* CaGa₄Nb₂ [No. 139]: r²SCAN resistivity times mean free path along worst axis 18.1 ×10⁻¹⁶ Ω m²
* Sb₃ScTe₆ [No. 166], interstitial Sb, under the most favorable growth conditions for the defect: r²SCAN+rVV10 with HSE06 band edges (remark: further charges may be stable) formation energy with Fermi level at valence band top (charge +1) 1.51 eV
* Nb₂O₇Sr₂ [No. 12]: SCAN+rVV10 (remark: doubtful) mean electron mass 2.33 m_e
* As₄Rb₅TaTl₂ [No. 62]: r²SCAN+rVV10 electrons per atom (filled shells, Rb 4p) 6.0, band centre from the valence band top (filled shells, Rb 4p) -11.74 eV, electrons per atom (filled shells, Ta 5d) 3.8, electrons per atom (filled shells, Tl 6s) 1.7, band centre from the valence band top (filled shells, Tl 6s) -5.10 eV, electrons per atom (filled shells, Tl 6p) 1.7